Computed values

Formula & Space group & Case & observed & Theory & Result \\
\hline
chalcopyrite zinc germanium phosphide & - & temperature: 300 & thermal conductivity = 35 W/(m K) (single crystal, in the basal plane) & HSE06 & lattice thermal conductivity in its best direction at 300 K by the Boltzmann equation in HSE06 42.09 W/(m K); mean lattice thermal conductivity with one isotope of each element at 300 K by the Boltzmann equation in HSE06 43.98 W/(m K); share of the heat-carrying phonons' scattering that is by four-phonon collisions at 300 K by the Boltzmann equation in HSE06 8.3 %; free path beyond which half of the heat is carried at 300 K by the Boltzmann equation in HSE06 520.0 nm; lattice thermal conductivity along a at 300 K by the Boltzmann equation in HSE06 40.29 W/(m K); lattice thermal conductivity along b at 300 K by the Boltzmann equation in HSE06 40.29 W/(m K) \\
Ga$_{4}$GeSb$_{2}$Te & I$\bar{4}$2m & - & - & HSE06 & lattice thermal conductivity in its best direction at 300 K by the Boltzmann equation in HSE06 13.48 W/(m K); rise in the lattice thermal conductivity in HSE06 at 300 K with one isotope of each element 2.19 % \\
CuHgInTe$_{3}$ & Cm & temperature: 300 & - & HSE06 & lattice thermal conductivity in its best direction at 300 K by the Boltzmann equation in HSE06 2.24 W/(m K); mean lattice thermal conductivity with one isotope of each element at 300 K by the Boltzmann equation in HSE06 1.96 W/(m K); share of the heat-carrying phonons' scattering that is by four-phonon collisions at 300 K by the Boltzmann equation in HSE06 20.2 %; free path beyond which half of the heat is carried at 300 K by the Boltzmann equation in HSE06 105.8 nm; lattice thermal conductivity along a at 300 K by the Boltzmann equation in HSE06 1.83 W/(m K); lattice thermal conductivity along b at 300 K by the Boltzmann equation in HSE06 2.24 W/(m K) \\
Sr$_{3}$GaN$_{3}$ & P6$_{3}$/m & - & - & HSE06 & lattice thermal conductivity in its best direction at 300 K by the Boltzmann equation in HSE06 6.33 W/(m K) \\